First-principles data

We ran r²SCAN+rVV10 on CdBa<sub>2</sub>As<sub>2</sub> [Cmc2<sub>1</sub>] and found that its total magnetic moment per atom is 0.00 μB per atom.
When MnAl3 [P42/mnm] is calculated with LDA, the total magnetic moment per atom is 0.18 μB per atom.
When Bi<sub>5</sub>PbBa<sub>4</sub> [Pmmm] is calculated with r²SCAN+rVV10, the total magnetic moment per atom is 0.00 μB per atom.
When PbCo<sub>2</sub>V [I4/mmm] (same cell size and shape as VCo<sub>2</sub>Ge) is calculated with r2SCAN, the total magnetic moment per atom is 0.75 μB per atom.
We ran HSE06 on Th3P4-type Th<sub>3</sub>As<sub>4</sub> and found that its total magnetic moment per atom is 0.00 μB per atom.
When InAlSnO5 [Cc] is calculated with r²SCAN+rVV10, the total magnetic moment per atom is 0.00 μB per atom.
We ran PBEsol on MnScCsI<sub>6</sub> [P312] and found that its total magnetic moment per atom is 0.56 μB per atom.
We ran r2SCAN on Bi<sub>3</sub>LaCa<sub>4</sub>O [P-31m] and found that its total magnetic moment per atom is 0.00 μB per atom.
When CoPd<sub>2</sub>Si [Pnma] is calculated with r2SCAN, the total magnetic moment per atom is 0.00 μB per atom.
We ran HSE06 on CrTe [I-4m2] (remark: not the ground state) and found that its total magnetic moment per atom is 0.00 μB per atom. Experiment gives CrTe (P63/mmc) a saturation moment per atom of 1.2 μB.
We ran r²SCAN+U on Pu<sub>3</sub>CdRb<sub>2</sub>O<sub>12</sub> [P-1] and found that its total magnetic moment per atom is 0.11 μB per atom.
When PuK<sub>2</sub>Rb<sub>3</sub>O<sub>6</sub> [C2/m] is calculated with r²SCAN+U, the total magnetic moment per atom is 0.08 μB per atom.